Simulation summary

r2SCAN+rVV10 gives Bi2 Cl7 Se4 (P1̄) an electron effective mass along a direction 9° from [100] of 1.5 mₑ and a me* at 14° from c of 6.1 mₑ.
r2SCAN+U+rVV10 predicts that F1 H1 Mn1 O1 (R3m) has an effective mass of electrons in the (001) plane of 0.49 mₑ and an electron effective mass along c of 0.54 mₑ.
r2SCAN+rVV10 gives LuScO2I2 (C2/m) an electron effective mass along c of 1.6 mₑ, an electron effective mass along b of 1.6 mₑ and an electron effective mass perpendicular to the bc plane of 25 mₑ.
r2SCAN predicts that S4 Sc2 Sr1 (Cmcm) has an electron m* (∥ a) of 0.35 mₑ, an electron effective mass along b of 0.76 mₑ and an electron effective mass along c of 1.4 mₑ.
r2SCAN+rVV10 gives Rb3HgGe2Br9 (P-3m1) an effective mass of electrons in the (001) plane of 0.24 mₑ and an electron effective mass along c of 0.12 mₑ.
r2SCAN+rVV10 predicts that PSF3 (P21/c) has an electron effective mass along b of 0.52 mₑ, an electron mass 4° off the [101] direction of 0.59 mₑ and an electron mass 3° off the [101̄] direction of 0.68 mₑ.
r2SCAN+rVV10 predicts that C7H8ClNO (P21/c) has an electron effective mass at 4° from the normal to the ab plane of 2.3 mₑ, an electron effective mass along b of 5.5 mₑ and an electron effective mass along a direction 4° from [100] of 8.6 mₑ.
r2SCAN+rVV10 gives Cs3Mg2PuCl9 (P-3m1) an effective mass of electrons in the (001) plane of 0.47 mₑ and an electron effective mass along c of 0.37 mₑ.
r2SCAN predicts that F2 Li5 P1 S4 (Amm2) has an electron m* (∥ a) of 0.42 mₑ, an electron effective mass along b of 0.72 mₑ and an electron effective mass along c of 3.6 mₑ.
r2SCAN+U+rVV10 gives Cl8 Fe2 V1 (C2/m) an electron effective mass along c of 9.8 mₑ.
r2SCAN+rVV10 predicts that 2H-SnS2 (P-3m1) has an effective mass of electrons in the (001) plane of 0.37 mₑ and an electron effective mass along c of 0.93 mₑ.
r2SCAN+U gives Ce1 O8 Pa1 V2 (C2) an electron effective mass along a direction 4° from [100] of 8.7 mₑ, an electron effective mass along b of 31 mₑ and an electron effective mass at 4° from the normal to the ab plane of 48 mₑ.
r2SCAN+rVV10 gives Bi1 In2 Ni1 S6 (P2₁/m) an electron effective mass along b of 0.41 mₑ and an electron effective mass at 5° from the normal to the ab plane of 6.2 mₑ.
r2SCAN+rVV10 predicts that Cl1 F2 Rb1 Sn1 (Cm) has an electron effective mass along c of 0.34 mₑ, an electron effective mass along b of 1.7 mₑ and an electron effective mass perpendicular to the bc plane of 1.9 mₑ.
r2SCAN gives Cs1 Li1 O4 Se1 (P31c) an effective mass of electrons in the (001) plane of 0.67 mₑ and an electron effective mass along c of 0.64 mₑ.
r2SCAN+U+rVV10 gives Ni(CH₃O₂N₂)₂·2H₂O (C2/c) an electron m* (∥ a) of 17 mₑ and an electron effective mass along b of 33 mₑ.